r2SCAN gives Y₃Rh₄In₇ (space group C2/m) a ⟨V_Bader⟩(Y) of 16.7 Å3, a ⟨V_Bader⟩(Rh) of 24.2 Å3 and a ⟨V_Bader⟩(In) of 21.7 Å3.

r2SCAN predicts that Cu₆GaSi (space group Pmm2) has a reflectance at 450 nm of 47 %, a reflectance at 550 nm of 40 %, a reflectance at 633 nm of 74 % and a reflectance at 650 nm of 78 %.

HSE06+BSE predicts that magnesium orthosilicate (space group Cmc2₁) has a lowest direct exciton binding energy of 0.649 eV, a lowest optically allowed excitonic transition energy of 6.146 eV and a n(589 nm) with excitonic effects of 1.753. In experiments on Mg2SiO4 (olivine), the refractive index is 1.651 (at 589 nm, mean index).

LDA predicts that W35C37 (space group Cm) has a net magnetic moment μ of 0.00 Bohr magnetons per atom.

r2SCAN predicts that Y2RhCuGa4 (space group Amm2) has a bulk modulus of 103 GPa.

r2SCAN+rVV10 gives Ag3VTe4 (space group P-43m) (at 300 K) a cutoff frequency for 50% of the phonon heat transport of 16 cm^-1 and a cutoff frequency for 90% of the phonon heat transport of 44 cm^-1.

r2SCAN predicts that Ta₂N₃F (space group C2/m) has a Wulff-averaged surface energy of 0.65 J/m2, a fraction of the Wulff shape covered by the predominant {hkl} family of 54 %, a Wulff shape flatness of 2.16, a particle elongation (Gibbs–Wulff construction) of 1.38, an equilibrium crystal shape (ECS) sphericity Ψ of 0.76 and a formation energy at a particle size of 5 nm of -1.599 eV per atom.

evGW0@r2SCAN predicts that SrCaAl2Si2O8F2 (space group C2) has a computed E_g of 8.39 eV.

r2SCAN+rVV10 gives CoSn (space group C2/m) an average DOS within approximately ±0.2 eV of the Fermi level of 0.695 states/eV per atom.

vdW-DF3-opt1 predicts that Y₂C₃N₆ (space group C2/m) (-1.2% isotropic strain within the (001) plane) has a computed E_g of 2.30 eV.

r2SCAN predicts that CeCo12B6 (space group R-3m) has an intraband plasma frequency of 2.44 eV, a root-mean-square Fermi velocity of 2.20 ×10⁵ m/s, a resistivity–mean free path product (ρλ) of 21.9 ×10⁻¹⁶ Ω m², a plasma frequency along the direction where it is lowest of 2.02 eV, a maximum plasma frequency of 2.63 eV and a ρλ along the most favorable axis of 20.8 ×10⁻¹⁶ Ω m².

r2SCAN predicts that HfTiCo2Cu2Al2 (space group P-4m2) has an E_f of -0.41 eV per atom.

learned potential, on a structure that it relaxed and DFT didn't predicts that FeCo₄Ga₃(110) surface (space group P4/mmm) (slab: large) has a ΔE_N* (MLFF energy and relaxation, not DFT-relaxed) of -0.63 eV, a ΔE_O* (MLFF energy and relaxation, not DFT-relaxed) of -0.19 eV and a nitrogen adsorption energy minus oxygen adsorption energy from a machine-learning force field (MLFF), on an MLFF-optimised structure not optimised by DFT of -0.442 eV.

HSE06 gives Al₂Sn₂O₇ (space group C2/c) a net magnetic moment μ of 0.00 Bohr magnetons per atom.

r2SCAN+U predicts that Na₃Mn₂PuO₆ (space group C2/m) has an E_hull of 52 meV atom⁻¹ and a density ρ of 5.83 g/cc.

r2SCAN gives YCu₅In₇ (space group Imm2) a 400–700 nm absorption cross section per volume of a sphere in water in the small-particle limit of 9.6 μm²/μm³ and a 700–1350 nm absorption cross section per volume of a sphere in water in the small-particle limit of 3.2 μm²/μm³.

r2SCAN gives Ga2AlP3 (space group Cm) an E_f of -0.59 eV per atom.

AM05 gives Ag₃Pd₂Sn (space group C2) (at 10 GPa) an average DOS within approximately ±0.2 eV of the Fermi level of 0.334 states/eV per atom.

r2SCAN gives Ta₃PdN (space group Cmcm) a Fermi-level density of states g(E_F) in the presence of SOC of 0.53 per eV per atom.

r2SCAN+rVV10 gives Y₅CoTe₂ (space group Pnma) a Fermi-level density of states g(E_F) in the presence of SOC of 0.62 per eV per atom.

r2SCAN gives K2Al2Sb2O7 (space group P-3m1) an effective mass of holes in the a–b plane of 7.9 mₑ and a c-axis hole effective mass of 1.4 mₑ.

r2SCAN predicts that La₂AlSi (space group Amm2) (-4.5% isotropic strain within the (010) plane) has a longest Al bond length in the first coordination shell of 2.559 angstrom and a strain along the (010) plane normal of 3.743 %.

a model fitted to full electron-phonon transport (PBEsol, on bands fitted to HSE06's, with spin-orbit coupling) gives RbRhTe₂ (space group R-3m) (carriers: electrons) a maximum n-type power factor (direction-averaged, from a model fitted to full matrix elements) of 62 μW/(cm K²).

PBEsol predicts that LuIn₃ (space group Pm-3m) has a bulk modulus of 63 GPa.